r2SCAN+rVV10 gives C12H10CoN8 (space group P-1, triclinic) a field gradient Vzz (Co) of 10.9 ×10²¹ V/m², a field gradient's asymmetry (Co) of 0.39, a quadrupole coupling size (Co) of 111 MHz and a highest NQR line (Co) of 23.4 MHz.
DFT (PBEsol) gives Al3P2As (space group I-4m2, tetragonal) an energy of formation of -0.52 eV/atom.
SevenNet-l3i5 (machine-learned potential) predicts that MgGaP (space group P4/nmm, tetragonal) has an energy of formation of -0.35 eV/atom.
DFT (r2SCAN) gives Ba2IrAu (space group P21/m, monoclinic) a unscreened plasma energy of free electrons of 2.53 eV, a least unscreened plasma energy over polarisations of 2.14 eV, a lowest plasmon of 8.32 eV, a sunlight absorbed by an opaque piece of 55 %, a daylight through a 10 nm film of 35 % and a width of hyperbolic range of 0.00 eV.